Hf3ZrBi2P2 (P3m1) / PBEsol / cell volume: 167.1 Å³ / number of atoms in the cell: 8
InGa2N3 (Cm) / PET-OMAD-S+D3(BJ) (machine-learned potential) / cell volume (24 atoms): 299.4 Å³